According to r2SCAN, Al on Zr's site next to Sr on Hf's site in HfZrO4 (space group Pc) (an ordered alloy) (remark: the host may rearrange around Al_Zr–Sr_Hf(-1)) has an E(3-/-) - E_VBM of 0.97 eV.
According to r²SCAN+rVV10, triclinic C₈H₁₃NO₃ (space group P1̄) has an electron effective mass m* of 3.90 m0.
At the r²SCAN+rVV10 level, the (101̄0) surface of trigonal BaCa₂Se₃ (space group P3̄m1) (Se (out of CaSe) termination above Ca (out of CaSe) and BaSe, from the bulk band edges) shows a surface IP of 6.38 eV.
At the r²SCAN shifted to the HSE06 gap level, Ga4SnO8 (space group C2/m) shows a n∞ of 1.84, an electronic part of the relative permittivity (εel) of 3.37, a real part of the complex refractive index at 589 nm of 1.86, a birefringence in the long-wavelength limit of 0.046, a birefringence at a wavelength of 589 nm of 0.045 and an Abbe value of 42.
At the r2SCAN level, the (100) surface of rock-salt CrN (space group Fm-3m) shows a vacuum work function of 3.57 eV.
According to r²SCAN+rVV10, K2PtTeS (space group Imm2) has a 3p-projected electron count per K site in the occupied bands of 6.0, a band center ε_3p − E_VBM of occupied K states of -14.13 eV, a 5d-projected electron count per Pt site in the occupied bands of 8.9, a band center ε_5d − E_VBM of occupied Pt states of -2.50 eV, a 5s-projected electron count per Te site in the occupied bands of 1.8 and a band center ε_5s − E_VBM of occupied Te states of -10.98 eV.
At the HSE06 level, tetragonal Rb₂TaNbO₆ (space group P4mm) shows a calculated direct band gap of 3.19 eV and a calculated band gap including spin-orbit coupling of 3.16 eV.
At the HSE06 level, Tl2Ag2TiSe4 (space group C222) shows a calculated direct band gap of 2.26 eV, a calculated band gap including spin-orbit coupling of 1.77 eV and a calculated SOC-corrected minimum direct gap of 2.14 eV.
At the HSE06 level, MoCo2Pt (space group I-4m2) (remark: doubtful: it includes the strain energy of another functional's geometry) shows an enthalpy of formation of -0.15 eV atom⁻¹.
According to HSE06, Ca2Mn(AsO4)2·2H2O (space group P21/c) has a calculated direct band gap of 4.25 eV.
At the r²SCAN+rVV10 level, EuAl2Se4 (space group Cccm) shows a 1D u_rms(Eu) at 0 K of 0.041 Å, a 1D u_rms(Al) at 0 K of 0.052 Å and a 1D u_rms(Se) at 0 K of 0.044 Å.
At the r2SCAN level, tetragonal Ta₂FePd (space group P4/mmm) shows a modulus of elasticity in shear of 70.7 GPa, a Young's modulus of elasticity of 190 GPa, a Poisson ratio of 0.35, a ρ of 14.3 g/cc, a bulk modulus B of 208 GPa and a universal anisotropy index A^U of 0.96.
According to r²SCAN+rVV10, monoclinic Tl₆SeBr₂Cl₂ (space group C2/m) has a band center ε_4p − E_VBM of occupied Br states of -2.57 eV, a 3p-projected electron count per Cl site in the occupied bands of 5.4 and a band center ε_3p − E_VBM of occupied Cl states of -2.98 eV.
According to r²SCAN+rVV10, the Co₂MnSi (111) [Fm3̄m]/SrPo (100) [Fm3̄m] interface has a shortest film–substrate distance of 2.70 Å.
According to r²SCAN with HSE06 band edges, the potassium self-interstitial (Kᵢ) in monoclinic KNd(SO₄)₂·H₂O (space group P2₁/c) (remark: further charges may be stable) has a zero-phonon line energy E_ZPL for capture of a hole by the defect with charge 0 of 5.25 eV, a structural relaxation energy after a defect of charge 0 captures a hole of 3.82 eV, a mean phonon energy Eph for capture of a hole by the 0 charge state of 62 meV, a vertical emission energy for radiative hole capture by the 0 state of 1.43 eV and an emission FWHM at 300 K for hole capture in charge state 0 of 1.25 eV.
At the r²SCAN+rVV10 level, cubic GaV₄Te₈ (space group F4̄3m) shows a density of states at the Fermi level with spin-orbit coupling of 0.10 per eV per atom.
At the r2SCAN level, rhombohedral Rb₃Mn₂Br₈ (space group R3̄m) shows a Curie–Weiss temperature of 180 K.
According to r2SCAN, orthorhombic Ni₁₂CuB₅ (space group Immm) has a nearest-neighbour spacing d(B–B) of 1.78 Å, a distance between the nearest nickel and boron atoms of 1.96 Å and a distance between the nearest nickel and copper atoms of 2.38 Å.
At the r²SCAN+rVV10 with HSE06 band edges level, TiAlN₂ (001) [P4/mmm] [rock salt (100)]/SnO (001) [P4/nmm] (remark: this method failed a lab check: a barrier's change between two metals on one substrate) shows an electron injection barrier of 0.19 eV and a hole injection barrier of 0.06 eV.
At the r2SCAN level, monoclinic La₄Pt₃Au₅ (space group Pm) shows an enthalpy of formation of -1.00 eV atom⁻¹.
According to r²SCAN+rVV10, the W (110)/ZnF₂ (100) interface (remark: the interface didn't stay intact; this method failed a lab check: a work of adhesion's change between two substrates) has an interfacial work of separation of 1.72 J m-2, a Wad (capped at 2γ_metal) of 1.72 J m-2 and a contact angle of 124 °.
According to HSE06, a barium antisite on the tellurium site (BaTe) in triclinic Ba₂P₂TeO₉ (space group P1̄) has an E(2-/-) - E_VBM of 1.63 eV and an E_CBM - E(2-/-) of 3.53 eV.
At the PBEsol level, tetragonal TaCoCu₂Al₄ (space group P4/mmm) (remark: doubtful) shows a largest local magnetic moment (spin contribution) of 0.294 μ_B.
At the r²SCAN+rVV10 level, monoclinic HI (space group C2/c) shows a vibrational Helmholtz energy A_vib at 50 K of 85 meV atom⁻¹, a vibrational Helmholtz energy A_vib at 100 K of 77 meV atom⁻¹, a vibrational Helmholtz energy A_vib at 200 K of 50 meV atom⁻¹, a vibrational Helmholtz energy A_vib at 298 K of 15 meV atom⁻¹, a vibrational Helmholtz energy A_vib at 600 K of -128 meV atom⁻¹ and a vibrational Helmholtz energy A_vib at 1000 K of -368 meV atom⁻¹.
According to r2SCAN, tetragonal Ti₂CoIr₂CuIn₂ (space group P4̄m2) has a mean Bader charge on titanium atoms of 1.48 e, a mean Bader charge on cobalt atoms of -0.21 e, a mean Bader charge on iridium atoms of -1.72 e, a mean Bader charge on copper atoms of -0.23 e and a mean Bader charge on indium atoms of 0.46 e.
According to MACE-MPA-0 (machine-learned potential), tetragonal Gd₂CoAl₄Sn₂ (space group I4/mmm) has an elastic constant C44 of 37.67 GPa, a Poisson's ratio (Voigt–Reuss–Hill average) of 0.248, a speed of sound (longitudinal, polycrystalline) of 4.816 km s⁻¹, a transverse elastic wave velocity in the polycrystal of 2.787 km s⁻¹ and an elastic-constant Debye temperature TD of 335.4 K.
According to HSE06, trigonal RbSrUBr₆ (space group P3̄1c) has a calculated electronic band gap of 3.29 eV.
At the LDA level, rhombohedral PbZn₃Se₃Te (space group R3m) shows a calculated electronic band gap of 0.00 eV.
According to r²SCAN+rVV10, monoclinic NaZnAsS₃ (space group P2₁/m) has an E above hull of 103 meV atom⁻¹, a cohesive energy of 3.22 eV atom⁻¹ and a ρ of 3.38 g/cc.
According to r2SCAN, CrIr5P (space group P4/mmm) has an optical dielectric constant (real part, 633 nm) of -6.1 and an Im(ε) at 633 nm of 29.
According to MS0, orthorhombic B₆N₅P (space group Pmm2) has a calculated minimum vertical band gap of 1.045 eV.
According to r2SCAN, orthorhombic SrAgZn₂Ge (space group Imm2) has an unscreened intraband plasma energy of 5.28 eV, a minimum unscreened plasma energy over polarizations of 4.63 eV, an energy of the lowest plasmon mode of 11.88 eV, a solar absorptance of an opaque sample of 43 %, a fraction of daylight transmitted by a 10-nm-thick film of 30 % and a bandwidth of hyperbolic dispersion of 0.00 eV.